r2SCAN run on Hf1 O24 Y15 (No. 5) finished: crystallographic density D_x = 5.32 g/cc
r2SCAN run on Ag1 Cu9 (No. 47) finished: DOS at E_F = 0.28 per eV per atom
r2SCAN run on Ba8 In2 Sr1 (No. 44) finished: shortest Ba–In distance = 3.63 angstrom, shortest Ba–Sr distance = 3.89 angstrom
PBEsol run on Al1 Ni1 Ru1 (No. 156) (remark: without LO-TO splitting) finished: highest phonon wavenumber at q = 0 (without LO–TO splitting) = 371 1/cm